Computed values

At the DFT-r2SCAN level, Na2CaCuH5 (I4/mcm) shows a cell volume (Z = 4) of 405.4 Å³ and a volume per atom of 11.26 Å³.

According to EAM (force field), PtNi3 (R-3m) has a cell volume (hexagonal axes) of 141.5 Å³ and a number of atoms in the cell of 12.

According to r²SCAN+D4, wurtzite silver iodide has a cell volume of 139.8 Å³, a number of formula units Z of 2 and a volume per atom of 34.96 Å³.

At the PET-MAD-S 1.6+D3(BJ) (machine-learned potential) level, α-krypton difluoride shows a cell volume of 120.1 Å³ and a number of formula units Z of 2.

According to DFT-HSE06, tetragonal HgZn₂Te₃ (I4̄m2) has a cell volume of 371.7 Å³, a number of formula units Z of 2 and a volume per atom of 30.97 Å³.

According to PET-OMAD-S (machine-learned potential), monoclinic In₅GaAl₂N₂P₆ (Cm) has a cell volume of 666.7 Å³ and a number of atoms in the cell of 32.

At the MACE-MPA-0 (machine-learned potential) level, trigonal LaIn₂NC₂ (P3̄m1) shows a cell volume of 93.16 Å³ and a number of formula units Z of 1.

At the DFT-PBEsol level, hexagonal Fr₆Se₂IBr (P6̄m2) shows a cell volume of 561.2 Å³ and a number of formula units Z of 1.